Q: What does r2SCAN meta-GGA give for ordered In₀.₅Ga₂.₅N₂ (P-4m2)?
A: The density is 6.38 g/cm³, the energy above competing phases is 175 meV/atom, the cohesive energy is 3.92 eV/atom and the states at Fermi level is 0.15 per eV per atom.

Q: What does r2SCAN+rVV10 give for glassy SiZrON (33.8 at.% Si, 4.2 at.% Zr, 34.1 at.% O and 27.9 at.% N) (remark: a learned potential made the glass)?
A: The density is 3.003 g/cm³, the Young's modulus is 134.873 GPa, the mean coordination of the cations is 4.167, the mean bond length is 1.743 Å and the formation energy is -2.070 eV/atom.

Q: What does r2SCAN meta-GGA give for Mg2As2O7 (P21)?
A: The density is 3.95 g/cm³ and the cohesive energy is 4.69 eV/atom.
As measured, Mg2As2O7 (thortveitite type, C2/m) has a density of 4.004 g/cm³ (X-ray density).

Task: estimate the r2SCAN+rVV10 result for Bi2 Na3 Sn1 (P4/mmm).
Answer: density 6.20 g/cm³, energy above competing phases 41 meV/atom, cohesive energy 2.31 eV/atom and states at Fermi level 0.39 per eV per atom

Q: What does r2SCAN+rVV10 give for an amorphous solid of 59.2% SiO2, 40.8% CaO by moles (remark: a learned potential made the glass)?
A: The density is 2.69 g/cm³.

Q: What does r2SCAN meta-GGA give for C4 Nb2 V1 W1 (P3m1)?
A: The density is 9.080 g/cm³, the mean distance to the nearest neighbour is 2.188 Å, the lattice constant a is 2.970 Å, the lattice constant c is 11.22 Å and the mean distance from the V site to its 6 nearest neighbours is 2.151 Å.

Task: estimate the a learned potential result for amorphous Sb23Si6Se71 (remark: the network and its density may be an artifact of the potential).
Answer: density 4.678 g/cm³ and number density 32.851 atoms/nm³

Q: What does r2SCAN+rVV10 give for Ba2 Te4 Zr1 (P2₁/m)?
A: The density is 5.22 g/cm³.